Computed values

Bi2O2Te (space group I4/mmm) by GGA-PBE → unit cell volume 211.9 Å³, number of formula units Z 2, volume per atom 21.19 Å³
Li2SrTe2 (space group No. 139) by r²SCAN → volume of the unit cell 269.2 Å³, number of formula units Z 2, volume per atom 26.92 Å³
GaMo6Ni (space group No. 200) by BEEF-vdW → volume of the unit cell 120.4 Å³, number of formula units Z 1
Ag2Hg2O12Te3 (space group No. 14) by r²SCAN → unit cell volume 529.0 Å³, number of formula units Z 2
InI (space group Cmcm) by r2SCAN+D3 → unit cell volume (Z = 4) 291.1 Å³
tin niobate (space group No. 146) by r²SCAN → volume of the conventional unit cell (hexagonal axes, Z = 3) 455.5 Å³
N3NbZr2 (space group No. 71) by PET-OMat-S (machine-learned potential) → unit cell volume 141.0 Å³, number of atoms in the cell 12, volume per atom 11.75 Å³
K2CuCl2F2 (space group I4/mmm) by r²SCAN → unit cell volume (14 atoms) 270.9 Å³, volume per atom 19.35 Å³
CdTe2Zn (space group No. 31) by GGA-PBE → unit-cell volume 262.0 Å³, number of atoms in the cell 8
Mg2SSe2Zn (space group No. 36) by r2SCANh → cell volume (Z = 4) 571.7 Å³, volume per atom 23.82 Å³
Mg2Ni2O9Ta2 (space group No. 158) by r2SCAN+U → conventional cell volume (Z = 2) 320.4 Å³, volume per atom 10.68 Å³
orthorhombic perovskite CaO3V by r2SCAN+U → unit cell volume 215.4 Å³, number of formula units Z 4
PdSe2 (space group Pa-3) by GGA-PBEsol → unit cell volume 232.8 Å³, number of atoms in the cell 12
Hg3ZnSTe3 (space group Amm2) by PET-OMat-S (machine-learned potential) → unit cell volume (16 atoms) 519.2 Å³, volume per atom 32.45 Å³
chalcopyrite cadmium silicon phosphide by MS-B86bl → unit cell volume 343.6 Å³, number of formula units Z 4, volume per atom 21.47 Å³
NaBeP (space group P63/mmc) by r2SCAN+rVV10 → unit-cell volume 100.8 Å³, number of formula units Z 2